Simulation summary

## defect chalcopyrite CdAl2Se4 [I-4]
r2SCAN+rVV10 results
electron density of states mass: 0.22 m_e
effective density of conduction states at 300 K: 2.6e+18 per cm³
distance to the next conduction band: 0.75 eV
hole mass: 1.6 m_e
hole density of states mass: 8.2 m_e
effective density of valence states at 300 K: 5.9e+20 per cm³